| compound | symmetry | method | lowest zone-center optical phonon frequency (negative if imaginary) [cm^-1] |
|---|---|---|---|
| SnGaCu | F-43m | DFT-LDA | 135.2 |